Calculated properties

According to GGA-PBEsol, magnesium metagermanate ilmenite (uniaxial strain ∥ [0001]: -3%) has a lowest optical phonon frequency at Γ (imaginary shown as negative) of 202.9 cm^-1, a mean electronic dielectric constant ε_∞ of 3.690, a long-wavelength refractive index n_∞ averaged over polarisation directions of 1.921 and a birefringence Δn (n_e − n_o) of -0.107. As measured, unstrained MgGeO3 (phase not stated) has a refractive index of 1.759 (at 589 nm, greatest principal value).

At the r²SCAN with spin–orbit coupling level, p-type transport in ε-indium monoselenide (space group P-6m2) (remark: The undoped crystal's own electrons and holes change the coefficient by 10 μV/K or more up to 10¹⁸ per cm³ at 900 K, and the second set's often at heavier doping and lower temperature too. Those values hang on the gap, and on giving electrons and holes the same relaxation time. r2SCAN usually makes a gap too narrow. HSE06 gives these bands a gap of 1.13 eV) shows a Seebeck coefficient at 900 K and a carrier concentration of 1e+18 cm⁻³ of 514 μV/K, a Seebeck coefficient at 900 K and a carrier concentration of 1e+19 cm⁻³ of 363 μV/K and a Seebeck coefficient at 900 K and a carrier concentration of 1e+20 cm⁻³ of 174 μV/K.

At the GGA-PBEsol level, PbCd2S3 (space group Imm2) (+3% uniaxial strain along [001]) shows a computed bandgap of 1.68 eV.

At the r²SCAN+rVV10 and r²SCAN level, In₂Li₂GeSe₆ (space group Cc) (remark: signs depend on the cell's orientation) shows a piezoelectric charge constant (d31) of 1.1 pC/N, a piezoelectric charge constant (d32) of 2.8 pC/N, a piezoelectric charge constant (d33) of -4.8 pC/N and a piezoelectric charge constant (d35) of -1.4 pC/N.

According to r²SCAN, GaZnCr₄C₂ (space group P-6m2) has a magnitude of e²qQ/h at the Ga site of 61.9 MHz, a highest NQR transition frequency for Ga of 31.0 MHz, an electric field gradient V_zz at C of 0.05 ×10²¹ V/m² and an EFG asymmetry (C) of 0.00.

At the GGA-PBEsol level, Sn₂Ag₄SeS₃Te₂ (space group P1) shows a V/N of 26.8 Å^3/atom.

According to r²SCAN+rVV10, Rb4AuO (space group Cmcm) has an average QTAIM charge of Rb of 0.62 e, an average QTAIM charge of Au of -0.99 e and an average QTAIM charge of O of -1.49 e.

According to HSE06, Mo6C2AsP (space group Amm2) has a V/N of 12.9 Å^3/atom.